First-principles data

CsTb7Ni4Cu12Si14Sb2 in P4/mmm by r²SCAN -> crystal elongation from the Wulff construction 1, equilibrium crystal shape (ECS) flatness 4.82, area fraction of the dominant facet family in the Wulff shape 71 %, ⟨γ⟩_Wulff 0.63 J/m^2, formation energy at a particle size of 5 nm -0.525 eV per atom, degree of sphericity of the equilibrium crystal habit 0.63
HfZrO4 in P-1 by r²SCAN -> crystal elongation from the Wulff construction 1.06, equilibrium crystal shape (ECS) flatness 1.12, area fraction of the dominant facet family in the Wulff shape 26 %, ⟨γ⟩_Wulff 1.33 J/m^2, formation energy at a particle size of 5 nm -3.640 eV per atom, degree of sphericity of the equilibrium crystal habit 0.88
Y3ReC3 in Cmcm by r²SCAN -> crystal elongation from the Wulff construction 1.28, equilibrium crystal shape (ECS) flatness 1.045, area fraction of the dominant facet family in the Wulff shape 30 %, ⟨γ⟩_Wulff 1.46 J/m^2, formation energy at a particle size of 5 nm -0.325 eV per atom, degree of sphericity of the equilibrium crystal habit 0.88